Computed values

At the r²SCAN+U level, the (0 0 1) surface of serrabrancaite (MnPO4·H2O) (terminated by half a layer of Mn, with O beneath) shows a filled surface states above valence top of 0.31 eV, an empty surface states below conduction bottom of 0.21 eV and a tensile surface stress averaged over directions of -0.6 N/m. According to r²SCAN + spin-orbit coupling, Ni3RhIr2 (space group Fddd) has an orbital moments (spins along a, Ir) of -0.009 μB and an orbital moments (spins along c, Ir) of -0.013 μB. According to r2SCAN, the TiNbFe4(1 1 0) surface (space group F-43m) (terminated by half a layer of Fe, with TiNbFe2 beneath) has an outer atoms move out from slab middle (Fe) of -0.09 Å. According to r²SCAN+rVV10, C6H6ClN5 (space group P21) has an elastic constant (C46) of -1.1 GPa.